DFT results

r²SCAN gives the (110) surface of Tb5Zn4Tl (P4/mmm) an E$_{ad}$ (intact NH$_3$, r2SCAN) of -1.06 eV.